Ca2MgRuO6 (P21/c), at 600 K by r²SCAN -> frequency below which heat is carried (50%) 85 cm-1, frequency below which heat is carried (90%) 234 cm-1